{"formula": "ZnGa2", "sg": "Fm-3m, no. 225", "xc": "DFT-PBEsol", "cell volume [Å³]": 213.6, "number of atoms in the cell": 12}
{"formula": "WRu", "sg": "P-6m2, no. 187", "xc": "DFT-PBE", "cell volume [Å³]": 30.02, "number of atoms in the cell": 2}